Calculated properties

[r²SCAN] Sr7CaPt2O12 (space group R32): wavenumber of the most intense Raman band = 545 cm⁻¹, percentage share of the strongest Raman line in the spectrum's area = 31, scattering efficiency of the strongest Raman line = 260 ×10⁻⁹ per cm per sr, Raman scattering efficiency dS/dΩ summed over all modes = 850 ×10⁻⁹ per cm per sr, average electronic contribution to the dielectric constant = 4.23
[r2SCAN+rVV10 and r2SCAN] MgGa2SnAs4 (space group I-42m): wavenumber of the most intense Raman band = 241 cm⁻¹, percentage share of the strongest Raman line in the spectrum's area = 27, scattering efficiency of the strongest Raman line = 2900 ×10⁻⁹ per cm per sr, Raman scattering efficiency dS/dΩ summed over all modes = 11000 ×10⁻⁹ per cm per sr, average electronic contribution to the dielectric constant = 11.02
[r²SCAN] CaBiGaB2O7 (space group Cmm2): wavenumber of the most intense Raman band = 452 cm⁻¹, percentage share of the strongest Raman line in the spectrum's area = 22, scattering efficiency of the strongest Raman line = 84 ×10⁻⁹ per cm per sr, Raman scattering efficiency dS/dΩ summed over all modes = 380 ×10⁻⁹ per cm per sr, average electronic contribution to the dielectric constant = 3.91
[r²SCAN] NiAs-type TiSe (space group P63/mmc): wavenumber of the most intense Raman band = 166 cm⁻¹